Calculated properties

## hexagonal TaSi₂(0001)/orthorhombic CaZrO₃(010) interface, lattice match 2
r2SCAN+rVV10 results
minimum interfacial distance: 1.73 angstrom
interface dipole potential: 1.05 eV

## gadolinium iodide GdI₃ [#148]
r2SCAN+rVV10 results
V/N: 43 Å³ per atom

## VCr5Ir6 [Immm]
r2SCAN meta-GGA results
magnetic moment: 0.0 μB per atom

## tantalum molybdenum oxide Ta₁₂MoO₃₃ [#5]
r2SCAN meta-GGA results
frequency of the most intense Raman mode: 927 cm^-1
percent area of the most intense Raman band: 11
scattering efficiency per unit path length and solid angle of the strongest Raman peak: 190 ×10⁻⁹ per cm per sr
spectrally integrated Raman efficiency (all bands): 1700 ×10⁻⁹ per cm per sr
⟨ε_∞⟩: 4.54